First-principles data

* KSmSe₂ (No. 166), at 300 K: r²SCAN+rVV10 κL,a 5.1 W/(m K), κL,b 5.1 W/(m K), lattice thermal conductivity κl in the c direction 2.2 W/(m K)
* La(H₂PO₂)₃ (No. 2), at 300 K: r2SCAN phonon thermal conductivity (κph) 1.4 W/(m K), lattice thermal conductivity without isotope scattering 1.4 W/(m K), κph with boundary scattering for 100 nm grains 1.2 W/(m K), phononic thermal diffusivity 0.80 mm²/s, constant-volume volumetric heat capacity ρc_v 1.77 MJ/(m³ K)